* LiGaGe₂N₄ in I-42m: r²SCAN+rVV10 unit cell volume (16 atoms) 172.3 Å³
* MgTaCu₂ intermetallic in P4/mmm: MACE-MPA-0 (machine-learned potential) unit cell volume 60.37 Å³, number of formula units Z 1
* Cd₄SeS₂Te in Cm: GGA-PBEsol unit cell volume 445.3 Å³, number of formula units Z 2
* WAl in Cmme: PET-OMat-S (machine-learned potential) unit cell volume (8 atoms) 127.3 Å³
* BaSn₃O₄ (barium tin oxide) in R-3m: r²SCAN unit cell volume (hexagonal axes, Z = 6) 1111 Å³
* CdHg₃S₄ (cadmium mercury sulfide) in P-43m: r²SCAN unit cell volume (8 atoms) 207.9 Å³, volume per atom 25.98 Å³
* Hf₂BO in R-3m: GGA-PBEsol unit cell volume (hexagonal axes) 151.2 Å³, number of formula units Z 3, volume per atom 12.60 Å³
* PbMnNpO₅ (lead manganese neptunium oxide) in P-1: r²SCAN+U unit cell volume 251.4 Å³, number of formula units Z 2
* CuPt-ordered GaAlAs₂: GFN1-xTB (tight binding) unit cell volume (hexagonal axes, 12 atoms) 273.7 Å³, volume per atom 22.81 Å³
* Ta₅P₆ (tantalum phosphide) in P6₃/mcm: GGA-PBEsol unit cell volume (22 atoms) 359.0 Å³
* NbVMn₂ intermetallic in Fm-3m: r²SCAN unit cell volume (16 atoms) 228.8 Å³, volume per atom 14.30 Å³
* As3Te2S2 in C2/m: GGA-PBEsol unit cell volume (Z = 2) 345.2 Å³, volume per atom 24.66 Å³
* TlYb2AsTe4 in Cmm2: r²SCAN unit cell volume (Z = 2) 503.5 Å³
* Ge₂SnTe₄ in C2/m: DFT-LDA unit cell volume 401.9 Å³, number of atoms in the cell 14
* InSbSe₃ in Cmc2₁: HSE06+D3(BJ) unit cell volume 504.0 Å³, number of formula units Z 4, volume per atom 25.20 Å³
* PtPdAuGa intermetallic in P4mm: HSE unit cell volume 61.45 Å³, number of atoms in the cell 4
* Rb4Ge(P2S6)2 in C2/c: r²SCAN unit cell volume (84 atoms) 2392 Å³
* Pb₂STe in I-42d: GGA-PBEsol unit cell volume 644.2 Å³, number of atoms in the cell 16
* Ti3TaMoAl in I4/mmm: GGA-PBEsol unit cell volume 386.8 Å³, number of atoms in the cell 24
* Mg2CdHgSe4 in Pm: GGA-PBEsol unit cell volume 224.8 Å³, number of formula units Z 1, volume per atom 28.10 Å³
* In₂SbAlAs₄ in R3m: GGA-PBEsol unit cell volume (hexagonal axes, 24 atoms) 662.9 Å³
* Sc₆Zn₂N (scandium zinc nitride) in R-3: r²SCAN unit cell volume (hexagonal axes, 27 atoms) 510.3 Å³
* MgMnB₂O₅ in P-1: r²SCAN+U unit cell volume (18 atoms) 179.1 Å³
* CaRuAsF in P4/nmm: r²SCAN unit cell volume (Z = 2) 132.8 Å³
* NiRh₂Ir intermetallic in P4mm: r²SCAN unit cell volume (Z = 1) 52.36 Å³
* CoPt3Ge2Si2 in Pm: MACE-MPA-0 (machine-learned potential) unit cell volume 121.1 Å³, number of atoms in the cell 8
* rock-salt CaSe in Fm-3m: DFT-LDA unit cell volume (8 atoms) 195.2 Å³, volume per atom 24.41 Å³
* Sn₅Pb₂Si₃ (tin lead silicide) in R3m: GGA-PBEsol unit cell volume (hexagonal axes, 30 atoms) 906.5 Å³
* K₃Au₃Sb₂ (potassium gold antimonide) in R-3m: HSE unit cell volume (hexagonal axes) 754.6 Å³, number of formula units Z 3, volume per atom 31.44 Å³
* CrN₂ (chromium nitride) in P-6m2: GGA-PBEsol unit cell volume (Z = 1) 22.96 Å³, volume per atom 7.653 Å³
* BiSbTe2O7 in C2/m: GGA-PBEsol unit cell volume 694.9 Å³, number of atoms in the cell 44
* MgCd₃S₃Se in Pmmm: MACE-MPA-0 (machine-learned potential) unit cell volume 167.1 Å³, number of atoms in the cell 8, volume per atom 20.88 Å³